Calculated properties

| Formula | Method | Remark | Threshold shift [V] | Added thickness [Å] | Energy per cation from its crystalline oxide [eV] |
|---|---|---|---|---|---|
| amorphous SiO2/largely crystalline HfO2 with an oxide layer of 50% B and 50% Bi | r²SCAN | a learned potential made the glass | -0.601 | 2.643 | -0.207 |
| a-SiO2/largely crystalline HfO2 stack with a dipole layer of 50% Dy/50% Ga oxide | r²SCAN | a learned potential made the glass | -0.204 | 2.280 | 0.061 |
| amorphous SiO2/largely crystalline HfO2 with an oxide layer of In, at 3.6×10¹⁴ cations/cm² | r²SCAN | a learned potential made the glass; this method failed its lab check | -0.152 | 1.203 | 0.361 |
| a-SiO2/largely crystalline HfO2 stack with a dipole layer of 75% Yb/25% Sr oxide | r²SCAN | a learned potential made the glass | -0.468 | 2.507 | -0.170 |
| amorphous SiO2/HfO2 with an oxide layer of 50% Ga and 50% Sr | r²SCAN | a learned potential made the glass | -0.615 | 2.27 | -0.529 |
| amorphous SiO2/HfO2 with a mixed-oxide dipole layer (75% Y, 25% Be) | r²SCAN | a learned potential made the glass | -0.299 | 2.18 | 0.053 |